First-principles data

HSE06 + SOC gives holes in NaYMgWO6 (space group P21) (remark: The holes are so heavy that they may hop rather than move in bands, which the calculation assumes) a max. power factor/τ (T = 300 K) of 7.8 ×10¹⁰ W/(m K² s), a max. power factor/τ (T = 600 K) of 9.9 ×10¹⁰ W/(m K² s) and a max. power factor/τ (T = 900 K) of 10 ×10¹⁰ W/(m K² s). r²SCAN + SOC gives electrons as charge carriers in NiLiH3 (space group Pm-3m) (remark: The undoped crystal's own electrons and holes change the coefficient by 10 μV/K or more up to 10²¹ per cm³ at 300 K, up to 10²¹ at 600 K and up to 10²¹ at 900 K, and the second set's often at heavier doping and lower temperature too. Those values hang on the overlap, and on giving electrons and holes the same relaxation time. r2SCAN can close a real gap. HSE06 gives these bands no gap) a S at carrier concentration 1e+18 cm⁻³ and T = 300 K of -1 μV K⁻¹, a S at carrier concentration 1e+19 cm⁻³ and T = 300 K of -1 μV K⁻¹, a S at carrier concentration 1e+20 cm⁻³ and T = 300 K of -2 μV K⁻¹ and a S at carrier concentration 1e+21 cm⁻³ and T = 300 K of -2 μV K⁻¹. MS-PBEl gives C7H5ClO2 (space group P21) a CBM effective mass of 4.12 m₀. HSE gives a N-for-Se substitution in rhombohedral InSe (site 3a at 0 0 0.28) a zero-phonon energy for electron capture at a centre of charge 0 of 0.82 eV, a lattice reorganization energy λ (e⁻ capture, initial q = 0) of 0.18 eV, an average vibrational quantum for electron capture by a centre of charge 0 of 22 meV, a Huang–Rhys factor S (lower bound, electron capture, q = 0) of 8.4, a classical electron capture barrier ΔE_b (initial charge 0) of 0.56 eV and an E_em (radiative e⁻ capture, initial charge 0) of 0.64 eV. r²SCAN + SOC gives PbCa3H2 (space group Cmcm) (remark: The undoped crystal's own electrons and holes change the coefficient by 10 μV/K or more up to 10¹⁸ per cm³ at 300 K, up to 10¹⁹ at 600 K and up to 10²⁰ at 900 K, and the second set's often at heavier doping and lower temperature too. Those values, of which some even have their sign reversed, hang on the gap, and on giving electrons and holes the same relaxation time. r2SCAN usually makes a gap too narrow. HSE06 gives these bands a gap of 0.26 eV) a conductivity-to-relaxation-time ratio (undoped, c direction, 300 K) of 0.11 ×10¹⁸ per Ω m s, a conductivity-to-relaxation-time ratio (undoped, c direction, 600 K) of 1.2 ×10¹⁸ per Ω m s and a conductivity-to-relaxation-time ratio (undoped, c direction, 900 K) of 3.9 ×10¹⁸ per Ω m s. GGA-PBEsol predicts that Pt3Na2O4 (space group Immm) (on the lattice of Na2Pd3O4) has a calculated bandgap energy of 0.4 eV. r²SCAN+rVV10 with HSE06 band edges gives a Ge-for-As substitution in AgBaAs (space group P63/mmc) a (-1/0) CTL above the VBM of 0.01 eV and a (-1/0) CTL below the CBM of 0.68 eV. r²SCAN gives a (111)-oriented Zr3Ga4O12 surface (space group P4/nbm) a surface energy per unit area of 1.3 J/m². r²SCAN predicts that MnSc2GeSi (space group C2/m) has a mean atoms-in-molecules (AIM) basin volume for Sc of 11.9 Å^3, a mean atoms-in-molecules (AIM) basin volume for Mn of 15.7 Å^3, a mean atoms-in-molecules (AIM) basin volume for Ge of 27.3 Å^3 and a mean atoms-in-molecules (AIM) basin volume for Si of 20.8 Å^3. HSE gives CuAuO2 (space group R-3m) a lowest optical phonon frequency at Γ (imaginary shown as negative) of -169.4 1/cm. r²SCAN+rVV10 with HSE06 band edges gives an As interstitial in InAsS4 (space group I-4) (remark: further charges may be stable) a zero-phonon energy for electron capture at a centre of charge +1 of 1.62 eV and a classical electron capture barrier ΔE_b (initial charge +1) of 0.03 eV. r²SCAN+U predicts that BaMn3B4O12 (space group R32) has a magnetization M of 0.6 Bohr magnetons per atom. r²SCAN+rVV10 gives a (010)-oriented In2Te3 surface (space group Imm2) (outermost layer In, subsurface Te, from the bulk band edges) a conduction band minimum below the vacuum level of 4.6 eV. HSE06 + SOC gives holes in Li2Ta4O11 (space group R-3c) a S at carrier concentration 1e+18 cm⁻³ and T = 900 K of 801 μV K⁻¹, a S at carrier concentration 1e+19 cm⁻³ and T = 900 K of 603 μV K⁻¹, a S at carrier concentration 1e+20 cm⁻³ and T = 900 K of 406 μV K⁻¹ and a S at carrier concentration 1e+21 cm⁻³ and T = 900 K of 221 μV K⁻¹. r²SCAN predicts that FeSi-type OsSi (space group P213) has a formation energy from the elements of -0.4 eV/atom. In the lab, OsSi (P213) shows a formation enthalpy of -65.2 kJ/mol (298 K). r²SCAN predicts that RhZrHf4 (space group P4/mmm) has a B_0 of 120 GPa. HSE06+D3 predicts that wurtzite CdS (space group P63mc) has a magnetization M of 0.0 Bohr magnetons per atom. r²SCAN predicts that IrNiTiMg (space group F-43m) has a calculated E_g (with SOC) of 0.00 eV. RPA+ on r²SCAN's orbitals gives migration of the Li interstitial in 3C-SiC (singly positive) (remark: this method missed its lab check) a three-dimensional diffusion barrier of 2.03 eV. r²SCAN gives Pd2AgS3 (space group P-3m1) (at 300 K) a third- to second-order force ratio F_3/F_2 in percent at classical thermal displacements of 18, a percent 4-phonon contribution to τ⁻¹ of heat-carrying phonons of 17 and a coherence contribution to lattice thermal conductivity in percent of 11. r²SCAN+rVV10 predicts that Mg(OH)2 on HfSe2 (remark: unreliable, as it has next to no gap) has a binding energy per unit area of 13.1 meV Å⁻² and a d_int of 2.51 Å. r²SCAN gives HfMgO3 (space group R3c) a pressure coefficient dω/dp of the highest optical phonon of 3.5 cm-1/GPa, a mode gamma of the highest-energy phonon of 0.79, a lowest Grüneisen parameter among modes from 50 cm-1 upward of 0.79 and a B_0 of 171 GPa. r²SCAN gives Ag2Pd15Ca2 (space group R-3m) a reflectance at 450 nm of 53 %, a reflectance at 550 nm of 60 %, a reflectance at 633 nm of 64 % and a reflectance at 650 nm of 64 %. r²SCAN predicts that TiVNi2Si2Ge2 (space group Fmmm) (remark: doubtful: the cell and its end members may not have kept one structure) has a formation energy referenced to the I4/mmm phases of TiVNi2Si4 and TiVNi2Ge4 of 20.55 meV atom⁻¹. r²SCAN gives In2SiClF5 (space group I4mm) an electron eff. mass (ab plane) of 1.5 m₀ and an electron effective mass m_e* along the c direction of 0.35 m₀. r²SCAN+rVV10 with HSE06 band edges predicts that PtSe2/ZrNBr bilayer (remark: this method failed a lab check: barrier for holes) has a valence-band edge of ZrNBr above that of PtSe2 of -1.18 eV. r²SCAN+U predicts that NaFe(SO4)2 (space group C2/m) has an average Bader charge of Na of 0.92 e, an average Bader charge of Fe of 2.07 e, an average Bader charge of S of 4.10 e and an average Bader charge of O of -1.40 e. rVV10 gives a Te-for-Se substitution (site 1 of 3) in W3TaS2Se6 (space group Pmm2) (1 in 12) a DOS near E_F (about ±0.4 eV) of 0.377 states/eV per atom. r²SCAN predicts that HgCu2SiO4 (space group Pmn21) (-0.75% uniaxial strain along [010]) has an average volume per atom of 12 Å^3/atom. r²SCAN+rVV10 predicts that Sb2OTe2 (space group C2/m) has a layer exfoliation energy of 25.9 meV Å⁻², an energy of exfoliation of 123 meV atom⁻¹ and an ionisation energy I of the free-standing layer of 4.73 eV. r²SCAN+rVV10 gives glassy TiScTaAlOx (Ti:Sc:Ta:Al = 30:25:23:22) (remark: a learned potential made the glass) a mass density ρ_m of 4.992 g/cc, a Young's modulus of elasticity of 114.039 GPa, an average number of nearest neighbors per cation of 5.529, an average bond length d_avg of 1.973 Å and a ΔE_f of -3.322 eV/atom. r²SCAN+rVV10 predicts that C6H16Ag2Br4N2 (space group P21/c) has a formation energy from the elements of -0.3 eV/atom.